First-principles data

Formula, Space group, Functional, Remark, Result
MnRu, "Pm-3m, No. 221", DFT (r2SCAN), -, total spin moment 3.15 μB/formula unit
TaNiB2, Cmcm, DFT (r2SCAN), the magnetic order is undecided, net moment 0.00 μB per formula unit
V3BC2, "Pmma, No. 51", DFT (r2SCAN), -, net moment 0.00 μB/formula unit
K2MnF5·H2O, P21/m, r2SCAN+U, -, magnetic moment 0.00 μB per formula unit